Hf<sub>6</sub>VSb<sub>2</sub> (P-62m)
functional: r2SCAN
conventional cell volume (Z = 1): 190.2 Å³

BaReN<sub>3</sub> (Cmcm)
functional: PBEsol
unit cell volume (20 atoms): 316.7 Å³
volume per atom: 15.83 Å³